Calculated properties

PdRuZr4 (space group Cmmm) | r²SCAN | partial DOS of Zr 4d states at EF per eV and Zr atom: 0.72 | partial DOS of Ru 4d states at EF per eV and Ru atom: 0.44 | partial DOS of Pd 4d states at EF per eV and Pd atom: 0.35
Al5O8 (space group P6_3mc) | r²SCAN | partial DOS of Al 3p states at EF per eV and Al atom: 0.005 | partial DOS of O 2p states at EF per eV and O atom: 0.54
IrFe3 (space group P6_3/mmc) | r²SCAN | partial DOS of Fe 3d states at EF per eV and Fe atom: 0.72 | partial DOS of Ir 5d states at EF per eV and Ir atom: 0.36
Sn2Au3Ca3 (space group Cmcm) | r²SCAN | partial DOS of Ca 3d states at EF per eV and Ca atom: 0.48 | partial DOS of Au 5d states at EF per eV and Au atom: 0.10 | partial DOS of Sn 5s states at EF per eV and Sn atom: 0.038 | partial DOS of Sn 5p states at EF per eV and Sn atom: 0.76
NiTmC2 (space group Amm2) | r²SCAN | partial DOS of Tm 5d states at EF per eV and Tm atom: 0.34 | partial DOS of Ni 3d states at EF per eV and Ni atom: 0.27 | partial DOS of C 2p states at EF per eV and C atom: 0.13
AuFe13Pr6 (space group I4/mcm) | r²SCAN | partial DOS of Pr 5d states at EF per eV and Pr atom: 1.03 | partial DOS of Fe 3d states at EF per eV and Fe atom: 0.55 | partial DOS of Au 5d states at EF per eV and Au atom: 0.076
Zn7Rh4Mg (space group P-1) | r²SCAN | partial DOS of Rh 4d states at EF per eV and Rh atom: 0.47 | partial DOS of Zn 3d states at EF per eV and Zn atom: 0.009
InLa3Sb (space group Fmmm) | r2SCAN+rVV10 | partial DOS of La 5d states at EF per eV and La atom: 0.68 | partial DOS of La 4f states at EF per eV and La atom: 0.069 | partial DOS of In 5s states at EF per eV and In atom: 0.015 | partial DOS of In 5p states at EF per eV and In atom: 0.19 | partial DOS of Sb 5s states at EF per eV and Sb atom: 0.008 | partial DOS of Sb 5p states at EF per eV and Sb atom: 0.056
In2Au9Sr3 (space group Immm) | r²SCAN | partial DOS of Sr 4d states at EF per eV and Sr atom: 0.34 | partial DOS of Au 5d states at EF per eV and Au atom: 0.067 | partial DOS of In 5s states at EF per eV and In atom: 0.094 | partial DOS of In 5p states at EF per eV and In atom: 0.67
Zn2CuPd (space group Fm-3m) | r²SCAN | partial DOS of Pd 4d states at EF per eV and Pd atom: 0.18 | partial DOS of Cu 3d states at EF per eV and Cu atom: 0.082 | partial DOS of Zn 3d states at EF per eV and Zn atom: 0.008
MnLi3NaN3 (space group R-3) | r²SCAN | partial DOS of Mn 3d states at EF per eV and Mn atom: 1.10 | partial DOS of N 2p states at EF per eV and N atom: 0.42
V4CrCo (space group P4/mmm) | r²SCAN | partial DOS of V 3d states at EF per eV and V atom: 0.72 | partial DOS of Cr 3d states at EF per eV and Cr atom: 0.49 | partial DOS of Co 3d states at EF per eV and Co atom: 0.38